Task: estimate the r2SCAN result for A15 Nb3Ge(100) surface in Pm-3n, #223.
Answer: surface energy γ 2.2 J m-2

Task: estimate the r²SCAN+rVV10 result for ordered K0.5Na2.5As(110) surface in Immm, #71.
Answer: surface energy γ 0.4 J m-2

Task: estimate the r2SCAN result for YCr6Ge6(100) surface in Amm2, #38 (outermost layer a half-occupied layer of YGe2, subsurface 3 Cr).
Answer: surface energy γ 1.5 J m-2

Q: What does PBEsol give for TiIrGe(231) surface in Ima2, #46?
A: The surface energy γ is 1.8 J m-2.

Task: estimate the r2SCAN result for Li2CaMgAl2N4(22-1) surface in P-1, #2.
Answer: surface energy γ 1.2 J m-2

Q: What does r2SCAN give for the (10-12) surface of BaNb4O11 in P6322 (ending in O over O and 2 Nb)?
A: The surface energy γ is 0.9 J m-2.

Task: estimate the r2SCAN result for a (100) slab of breyite (CaSiO3) in P-1, #2 (outermost layer O (out of CaO), subsurface O, Ca (out of CaO) and SiO).
Answer: surface energy γ 0.8 J m-2

Q: What does r²SCAN+rVV10 give for MnAl2Te4(001) surface in I-42m, #121?
A: The surface energy γ is 0.5 J m-2.

Task: estimate the LDA result for Sc5Ag4Al(110) surface in P4/mmm, #123 (7.2 Å film) (remark: doubtful: it includes the strain energy of another functional's geometry).
Answer: surface energy γ 1.4 J m-2

Q: What does r2SCAN give for the (10-10) surface of Ca3Al3TaSi2O14 in P321 (ending in O over Ca)?
A: The surface energy γ is 1.1 J m-2.

Task: estimate the r2SCAN result for the (110) surface of BaNiS2 in P4/nmm (ending in half a plane of S over BaNiS).
Answer: surface energy γ 0.5 J m-2

Task: estimate the r²SCAN+rVV10 result for RbGe(211) surface in P-43n, #218 (remark: may be polar).
Answer: surface energy γ 0.4 J m-2